| Crystal | Symmetry | Method | Result |
|---|---|---|---|
| Mn₂F₇ | P1̄, No. 2 | r2SCAN+U+rVV10 | electron DOS effective mass 18 m₀; NC (300 K) 2e+21 per cm³; CB1–CB2 separation within the CBM spin channel 0.01 eV; density-of-states mass md* for holes 26 m₀; NV (300 K) 3.4e+21 per cm³; splitting between the top valence band and the next same-spin band 0.01 eV |
| cesium tetrachlorozincate (Cs₂ZnCl₄) | Pnma, No. 62 | r2SCAN+rVV10 | electron DOS effective mass 0.43 m₀; NC (300 K) 7e+18 per cm³; ΔE to next CB 0.72 eV; mh* 1.9 m₀; density-of-states mass md* for holes 3.3 m₀; NV (300 K) 1.5e+20 per cm³ |
| RbPb₂IO₆ | P2₁/c, No. 14 | DFT (r2SCAN) | electron DOS effective mass 2.2 m₀; NC (300 K) 8.2e+19 per cm³; ΔE to next CB 0.00 eV; mh* 2.5 m₀; density-of-states mass md* for holes 3.0 m₀; NV (300 K) 1.3e+20 per cm³ |
| Rb₃OsO₄(OH)₂ | P2₁/m, No. 11 | DFT (r2SCAN) | electron DOS effective mass 12 m₀; NC (300 K) 1.1e+21 per cm³; CB1–CB2 separation within the CBM spin channel 0.00 eV; energy separation to the opposite-spin conduction band minimum 0.18 eV; mh* 13 m₀; density-of-states mass md* for holes 8.4 m₀ |
| RbTlCuBr₄ | P1̄, No. 2 | r2SCAN+rVV10 | electron DOS effective mass 5.0 m₀; NC (300 K) 2.8e+20 per cm³; CB1–CB2 separation within the CBM spin channel 0.01 eV; mh* 3.5 m₀; density-of-states mass md* for holes 4.3 m₀; NV (300 K) 2.2e+20 per cm³ |
| Ba4Cu3SnO9 | Pm-3n | DFT (r2SCAN) | electron DOS effective mass 0.71 m₀; NC (300 K) 1.5e+19 per cm³; CB1–CB2 separation within the CBM spin channel 1.24 eV; mh* 1.1 m₀; density-of-states mass md* for holes 2.5 m₀; NV (300 K) 1e+20 per cm³ |
| CoSbF₅ | C2/c, No. 15 | r2SCAN+U | electron DOS effective mass 4.2 m₀; NC (300 K) 2.1e+20 per cm³; CB1–CB2 separation within the CBM spin channel 0.05 eV; mh* 17 m₀; density-of-states mass md* for holes 14 m₀; NV (300 K) 1.3e+21 per cm³ |
| K₂Cu₂HgCl₆ | C2/m, No. 12 | r2SCAN+rVV10 | electron DOS effective mass 0.58 m₀; NC (300 K) 1.1e+19 per cm³; ΔE to next CB 3.07 eV; mh* 2.3 m₀; density-of-states mass md* for holes 2.9 m₀; NV (300 K) 1.2e+20 per cm³ |